{"formula": "SrLaAu2", "sg": "P4/mmm", "xc": "r2SCAN meta-GGA", "E_above_hull [meV atom⁻¹]": 39, "E_coh [eV per atom]": 3.96, "DOS at the Fermi level [per eV per atom]": 0.78, "band-structure Sommerfeld coefficient γ_band [mJ/(mol K²)]": 7.32, "crystallographic density D_x [g/cm3]": 9.36, "SOC-corrected formation energy [eV per atom]": -0.831}
{"formula": "Al2Au5Cd", "sg": "Immm", "xc": "r2SCAN meta-GGA", "E_above_hull [meV atom⁻¹]": 8, "E_coh [eV per atom]": 3.46, "DOS at the Fermi level [per eV per atom]": 0.30, "band-structure Sommerfeld coefficient γ_band [mJ/(mol K²)]": 5.60, "crystallographic density D_x [g/cm3]": 12.92, "SOC-corrected formation energy [eV per atom]": -0.304}
{"formula": "AlCoGe", "sg": "P4/nmm", "xc": "PBEsol+DMFT", "Sommerfeld coefficient γ [mJ/(mol K²)]": 4.734}
{"formula": "O4PrSb", "sg": "P21/c", "xc": "r2SCAN meta-GGA", "Cv (T = 50 K) [J/(mol K)]": 18.0, "Cv (T = 100 K) [J/(mol K)]": 48.0, "Cv (T = 200 K) [J/(mol K)]": 91.2, "Cv (T = 298 K) [J/(mol K)]": 114.6, "Cv (T = 600 K) [J/(mol K)]": 138.6, "Cv (T = 1000 K) [J/(mol K)]": 145.8}
{"formula": "CoPd5Ti6", "sg": "C2/m", "xc": "r2SCAN meta-GGA", "E_above_hull [meV atom⁻¹]": 47, "E_coh [eV per atom]": 4.93, "DOS at the Fermi level [per eV per atom]": 0.89, "band-structure Sommerfeld coefficient γ_band [mJ/(mol K²)]": 25.1, "crystallographic density D_x [g/cm3]": 7.99}
{"formula": "CuRh5Sc2Si2", "sg": "P4/mbm", "xc": "r2SCAN meta-GGA", "E_above_hull [meV atom⁻¹]": 48, "E_coh [eV per atom]": 5.74, "DOS at the Fermi level [per eV per atom]": 0.36, "band-structure Sommerfeld coefficient γ_band [mJ/(mol K²)]": 8.5, "crystallographic density D_x [g/cm3]": 8.18}
{"formula": "Al2Br8Ti", "sg": "C2/c", "xc": "r2SCAN+U+rVV10", "Cv (T = 50 K) [J/(mol K)]": 125, "Cv (T = 100 K) [J/(mol K)]": 189, "Cv (T = 200 K) [J/(mol K)]": 239, "Cv (T = 298 K) [J/(mol K)]": 255, "Cv (T = 600 K) [J/(mol K)]": 270, "Cv (T = 1000 K) [J/(mol K)]": 273}
{"formula": "chalcopyrite MgP2Sn", "xc": "r2SCAN meta-GGA", "mean coefficient of linear thermal expansion at room temperature [ppm/°C]": 4.021, "mode-averaged Grüneisen parameter at room temperature": 0.520, "Cp (300 K) [J/(mol K)]": 88.52, "standard entropy at 298.15 K [J/(mol K)]": 111.28}
{"formula": "Ga4MgPt3Y2", "sg": "P-4m2", "xc": "r2SCAN meta-GGA", "E_above_hull [meV atom⁻¹]": 70, "E_coh [eV per atom]": 4.77, "DOS at the Fermi level [per eV per atom]": 0.50, "band-structure Sommerfeld coefficient γ_band [mJ/(mol K²)]": 11.9, "crystallographic density D_x [g/cm3]": 9.44, "SOC-corrected formation energy [eV per atom]": -0.921}
{"formula": "CuGa4MnSc2", "sg": "Amm2", "xc": "r2SCAN meta-GGA", "E_above_hull [meV atom⁻¹]": 47, "E_coh [eV per atom]": 3.80, "DOS at the Fermi level [per eV per atom]": 0.56, "band-structure Sommerfeld coefficient γ_band [mJ/(mol K²)]": 10.64, "crystallographic density D_x [g/cm3]": 6.18}
{"formula": "Co2SiZn", "sg": "Cmmm", "xc": "PBEsol+DMFT", "Sommerfeld coefficient γ [mJ/(mol K²)]": 7.700}
{"formula": "AsFe2NPu", "sg": "Cmcm", "xc": "r2SCAN meta-GGA", "E_above_hull [meV atom⁻¹]": 5, "E_coh [eV per atom]": 4.76, "DOS at the Fermi level [per eV per atom]": 0.74, "band-structure Sommerfeld coefficient γ_band [mJ/(mol K²)]": 8.75, "crystallographic density D_x [g/cm3]": 10.24, "SOC-corrected formation energy [eV per atom]": -0.712}